Calculations on Ni3Co4Fe7 (P4/mmm) with DFT (PBEsol) (remark: another spin order may be lower) yield a total magnetic moment per formula unit of 27.86 μB.
With PBE+U, we obtain for V2Ca2O6F (P1) a total spin moment per formula unit of 0.00 μB.
Calculations on L21 VRu2Si with DFT (PBE) yield a total spin moment per formula unit of 0.00 μB.
Calculations on TiScPbBaO6 (F-43m) with MS-B86bl yield a total magnetic moment of 0.00 μB per formula unit.
With DFT (r2SCAN), we obtain for Ba5Cu2Ga (I4/mcm) a total magnetic moment per formula unit of 0.10 μB.
Calculations on Hf3Se2 (I4/mmm) with optB86b-vdW yield a net moment of 0.00 μB/formula unit.
With DFT (r2SCAN), we obtain for ThPa2U (I4/mmm) a magnetic moment of 0.00 μB/formula unit.
Calculations on Zr2VTaSe8 (P-1) with HISS (remark: another spin order may be lower) yield a total magnetic moment of 2.00 μB per formula unit.